{"formula": "Nb7Fe4Ge2", "sg": "C2/m", "case": "double counting: fixed, bands: r2scan, kelvin: 600", "xc": "r²SCAN+DMFT at 600 K with a fixed double counting", "magnetic ions' share of the states at the poorer edge of the gap by DMFT, taken as 0 if there is no gap or a wide band sets it [%]": 0.00}
{"formula": "MnGa3", "sg": "P42/mnm", "xc": "r²SCAN+DMFT at 600 K with a fixed double counting", "magnetic ions' share of the states at the poorer edge of the gap by DMFT, taken as 0 if there is no gap or a wide band sets it [%]": 0.00}
{"formula": "O3-NaCrO2", "sg": "R-3m", "case": "double counting: following, kelvin: 600", "xc": "r²SCAN+DMFT at 600 K", "magnetic ions' share of the states at the poorer edge of the gap by DMFT, taken as 0 if there is no gap or a wide band sets it [%]": 81}
{"formula": "VCo3", "sg": "Pm-3m, #221", "case": "double counting: fixed, bands: r2scan, kelvin: 600", "xc": "r²SCAN+DMFT at 600 K with a fixed double counting", "magnetic ions' share of the states at the poorer edge of the gap by DMFT, taken as 0 if there is no gap or a wide band sets it [%]": 0.00}
{"formula": "FeB-type MnB", "case": "double counting: fixed, bands: r2scan, kelvin: 600", "xc": "r²SCAN+DMFT at 600 K with a fixed double counting", "magnetic ions' share of the states at the poorer edge of the gap by DMFT, taken as 0 if there is no gap or a wide band sets it [%]": 0.00}
{"formula": "Fe5B6", "sg": "Cmmm, #65", "xc": "PBEsol+DMFT at 600 K with a fixed double counting", "magnetic ions' share of the states at the poorer edge of the gap by DMFT, taken as 0 if there is no gap or a wide band sets it [%]": 0.00, "mean lasting moment of the Fe atoms by DMFT [μB]": 0.88}
{"formula": "K2NiF4-type Sr2CoO4", "xc": "r²SCAN+DMFT at 600 K", "magnetic ions' share of the states at the poorer edge of the gap by DMFT, taken as 0 if there is no gap or a wide band sets it [%]": 70}
{"formula": "Co4Pd12S7", "sg": "I-43m", "case": "double counting: fixed, bands: pbesol, kelvin: 600", "xc": "PBEsol+DMFT at 600 K with a fixed double counting", "magnetic ions' share of the states at the poorer edge of the gap by DMFT, taken as 0 if there is no gap or a wide band sets it [%]": 0.00}
{"formula": "TiFe3Co4", "sg": "P4/mmm", "case": "double counting: fixed, bands: r2scan, kelvin: 600", "xc": "r²SCAN+DMFT at 600 K with a fixed double counting", "magnetic ions' share of the states at the poorer edge of the gap by DMFT, taken as 0 if there is no gap or a wide band sets it [%]": 0.00, "mean lasting moment of the Fe atoms by DMFT [μB]": 2.38}
{"formula": "MoFe2 Laves phase", "xc": "r²SCAN+DMFT at 600 K with a fixed double counting", "magnetic ions' share of the states at the poorer edge of the gap by DMFT, taken as 0 if there is no gap or a wide band sets it [%]": 0.00}
{"formula": "VBi3", "sg": "Cmce, #64", "case": "double counting: fixed, bands: r2scan, kelvin: 600", "xc": "r²SCAN+DMFT at 600 K with a fixed double counting", "magnetic ions' share of the states at the poorer edge of the gap by DMFT, taken as 0 if there is no gap or a wide band sets it [%]": 0.00}
{"formula": "VNiRh4Ga2", "sg": "P4/mmm", "case": "double counting: fixed, kelvin: 600", "xc": "PBEsol+DMFT at 600 K with a fixed double counting", "magnetic ions' share of the states at the poorer edge of the gap by DMFT, taken as 0 if there is no gap or a wide band sets it [%]": 0.00}